Computed values

When the P63/mmc La(0001)/I41/amd HfSiO4(101) interface is calculated with r2SCAN+rVV10 (remark: this method failed a lab check: work of separation), the separation work is 1.74 J m⁻². When SiTeS4 (P2/m) is calculated with HSE06+D3(BJ), the formation energy is -0.29 eV per atom. When ZnGa2Cl6 (C2/c) is calculated with r2SCAN+rVV10, the conduction-band effective mass is 1.50 m_0. When antisite Sn on the Ti sublattice (Sn_Ti) in Ba2TiSnO6 (Fm-3m) (in the growth that favours it most) is calculated with r2SCAN with HSE06 band edges, the formation energy at the VBM for charge state 0 is 0.15 eV. When Ce2S5 (P42/nmc) is calculated with HSE06, the largest absolute integrated magnetization in any Ce atomic sphere is 0.83 μ_B. We ran r2SCAN on inverse spinel Zn2SnO4 (P4122) and found that its E_above_hull is 8 meV per atom, its atomisation energy per atom is 4.24 eV per atom, its theoretical density is 6.42 g cm⁻³ and its formation enthalpy with spin-orbit coupling is -1.725 eV per atom. As measured, Zn2SnO4 (spinel, Fd-3m) has a density of 6.393 g/cm³ (X-ray density). When ordered Hf0.25Zr0.75Rh (P4/mmm) is calculated with r2SCAN, the density of electronic states at εF is 0.94 per eV per atom. When RbZn2(SeO3)2(OH) (P-1) is calculated with r2SCAN, the avg. Bader vol. (Rb) is 25.9 Å3, the avg. Bader vol. (Zn) is 10.7 Å3, the avg. Bader vol. (H) is 1.9 Å3, the avg. Bader vol. (Se) is 16.8 Å3 and the avg. Bader vol. (O) is 16.3 Å3. We ran r2SCAN on Y5ScAl6 (Immm) and found that its Y 4d PDOS at EF (states/eV/Y atom) is 0.43, its Sc 3d PDOS at EF (states/eV/Sc atom) is 0.48 and its Al 3p PDOS at EF (states/eV/Al atom) is 0.14. When Ir2O5 (C2/c) is calculated with r2SCAN, the iridium 5d occupation number per atom is 6.4, the mean energy of the filled iridium 5d states measured from the Fermi level is -4.41 eV, the oxygen 2p occupation number per atom is 4.7 and the mean energy of the filled oxygen 2p states measured from the Fermi level is -4.84 eV. When KTl3U2Te6 (C2/m) is calculated with r2SCAN+rVV10, the electron effective mass for density of states calculations is 7.5 m_0, the 300 K effective density of conduction-band states NC is 5.2e+20 cm⁻³, the energy offset of the next same-spin conduction band is 0.25 eV, the hole effective mass is 2.2 m_0, the valence band DOS mass is 3.7 m_0 and the NV (300 K) is 1.8e+20 cm⁻³. We ran r2SCAN on Mg3TiNi2 (Fd-3m) and found that its energy of the highest-frequency phonon mode is 40 meV.